Computed values

CdCl$_{8}$Co$_{2}$Cs in No. 2; r2SCAN+U+rVV10; theoretical E$_{g}$ (direct) 0.12 eV
BeO$_{3}$Si in No. 167; HSE06; theoretical E$_{g}$ (direct) 8.25 eV; crystal density 3.91 g/cm^3; decomposition energy (negative if stable) 282 meV/atom
Ba$_{2}$BiMnS$_{5}$ in No. 36; HSE06; theoretical E$_{g}$ (direct) 0.79 eV; bandgap calculated with spin–orbit coupling (SOC) 0.62 eV
KCaH3 in Pnma; HSE06; theoretical E$_{g}$ (direct) 4.52 eV; bandgap calculated with spin–orbit coupling (SOC) 4.52 eV